Within DFT-PBEsol, double perovskite Ba2MnMoO6 (Fm-3m) (remark: doubtful) is found to have a volume of the unit cell of 516.8 Å³ and a number of atoms in the cell of 40.

Within r²SCAN+rVV10, monoclinic C12H21NO3S (No. 4) is found to have a volume of the unit cell (Z = 2) of 652.8 Å³ and a volume per atom of 8.590 Å³.

rhombohedral CaBi2S4 (No. 166) was studied in rVV10, where its volume of the unit cell (hexagonal axes, Z = 3) equals 545.2 Å³.

monoclinic CaTiOF4 (No. 9) was studied in DFT-r2SCAN, where its volume of the unit cell equals 395.9 Å³ and its number of formula units Z equals 4.

Within DFT-r2SCAN, rhombohedral MgO (No. 160) is found to have a volume of the unit cell (hexagonal axes) of 355.0 Å³, a number of formula units Z of 15 and a volume per atom of 11.83 Å³.

Within r²SCAN+U, rhombohedral Co3V2O8 (No. 166) is found to have a volume of the unit cell (hexagonal axes) of 430.2 Å³ and a number of formula units Z of 3.

Within DFT-PBEsol, tetragonal IrCu7 (No. 123) is found to have a volume of the unit cell of 94.74 Å³ and a number of formula units Z of 1.

Within DFT-r2SCAN, tetragonal TbNi2Si2 (No. 129) is found to have a volume of the unit cell of 146.9 Å³ and a number of formula units Z of 2.